When Mn(HCO<sub>3</sub>)<sub>2</sub> (space group No. 15) is calculated with r2SCAN+U+rVV10, the cell volume is 391.2 Å³, the number of formula units Z is 4 and the volume per atom is 8.890 Å³.
When ZrLi<sub>7</sub>O<sub>6</sub> (space group No. 146) is calculated with SevenNet-0 (machine-learned potential), the cell volume (hexagonal axes) is 426.2 Å³, the number of formula units Z is 3 and the volume per atom is 10.15 Å³.
We ran SevenNet-l3i5 (machine-learned potential) on PbHgO2 (space group R-3m) and found that its cell volume (hexagonal axes, Z = 3) is 263.5 Å³.
We ran DFT (PBEsol) on Fe3Ir (space group Pmmn) (remark: doubtful) and found that its cell volume is 88.10 Å³ and its number of formula units Z is 2.
When AlNi<sub>2</sub>Y<sub>2</sub> (space group No. 71) is calculated with DFT (PBEsol), the cell volume (Z = 2) is 181.9 Å³.
We ran r2SCAN meta-GGA on Ga<sub>16</sub>Mg<sub>13</sub> (space group No. 217) and found that its cell volume (Z = 2) is 1095 Å³.
When Nb<sub>2</sub>SrSe<sub>6</sub> (space group No. 162) is calculated with DFT (PBEsol), the cell volume is 243.5 Å³ and the number of formula units Z is 1.
When MgSr<sub>3</sub>O<sub>4</sub> (space group No. 221) is calculated with r2SCAN meta-GGA, the cell volume (Z = 1) is 125.4 Å³ and the volume per atom is 15.68 Å³.
We ran DFT-LDA on K3AuSeS (space group R3c) and found that its cell volume (hexagonal axes, Z = 6) is 1105 Å³.
We ran PET-OMat-S (machine-learned potential) on CoNi2 (space group I41/amd) and found that its cell volume is 259.2 Å³ and its number of atoms in the cell is 24.
We ran MACE-MPA-0 (machine-learned potential) on SnAu<sub>2</sub>Ag<sub>2</sub> (space group No. 8) and found that its cell volume (Z = 2) is 191.9 Å³.
We ran DFT (PBE) on SnSiSe4 (space group P-3m1) and found that its cell volume is 550.5 Å³, its number of formula units Z is 2 and its volume per atom is 45.88 Å³.
We ran r2SCAN meta-GGA on Ba4Nb2O9 (space group Imm2) and found that its cell volume (Z = 2) is 519.6 Å³ and its volume per atom is 17.32 Å³.
When VThO<sub>3</sub> (space group No. 62) is calculated with r2SCAN+U, the cell volume (Z = 4) is 253.0 Å³.
We ran HSE06 hybrid DFT on RbTe (space group No. 55) and found that its cell volume is 328.1 Å³ and its number of atoms in the cell is 8.
When Bi<sub>2</sub>CaO<sub>4</sub> (space group No. 12) is calculated with r2SCAN+rVV10, the cell volume is 236.6 Å³ and the number of atoms in the cell is 14.